First-principles data

palladium germanide Pd2Ge [P6_3/mmc] by AM05 => unit cell volume (Z = 2) 87.14 Å³, volume per atom 14.52 Å³